First-principles data

triclinic Ba1 O4 Pt2 (P-1); r²SCAN; density: 9.75 g/cc; energy relative to the most stable decomposition products: -35 meV atom⁻¹; cohesive energy per atom: 4.96 eV per atom; total DOS at the Fermi energy: 0.32 per eV per atom